Computed values

[r2SCAN meta-GGA] Cu1 La2 Se1 Si1 (No. 194): magnetic moment = 0.00 μB/formula unit
[HSE06 hybrid DFT] Al1 Co1 Ir1 Mn1 (No. 131) (remark: another spin order may be lower): net moment per formula unit = 4.92 μB
[r2SCAN+rVV10] Cs3InSbAs (Ima2): magnetic moment = 0.00 μB/formula unit
[r2SCAN meta-GGA] Ba7 Ca1 Ir2 O12 (No. 155): M_tot per f.u. = 2.00 Bohr magnetons
[r2SCAN meta-GGA] Co1 La1 Ni1 Si2 (No. 119): M_tot per f.u. = 1.53 Bohr magnetons
[DFT (PBEsol)] Ba2 Ca1 Ru1 Se6 (No. 87): total spin moment per formula unit = 0.24 μB
[r2SCAN meta-GGA] O4 Rb2 U1 (No. 139): net moment = 0.00 μB/formula unit
[r2SCAN meta-GGA] Zr3Mn3C (Fd-3m): net moment = 2.43 μB/formula unit